DFT results

r2SCAN meta-GGA run on Sr2Al(CO3)F5 [P21/c], at 300 K finished: lattice thermal conductivity (κl) along [100] = 1.6 W m-1 K-1, b-axis lattice thermal conductivity = 1.5 W m-1 K-1, c-axis phonon thermal conductivity kph = 1.8 W m-1 K-1